{"compound": "hexagonal AlNiEr", "space_group": "P-62m", "system": "(10-10)-oriented surface, 6.0 Å thick", "method": "PBEsol", "surface energy [J/m²]": 1.49}
{"compound": "monoclinic ordered PtS₀.₅SeTe₀.₅", "space_group": "P2₁", "system": "sheet, number of layers: 3", "method": "rev-vdW-DF2", "remark": "doubtful", "surface electron affinity [eV]": 5.08}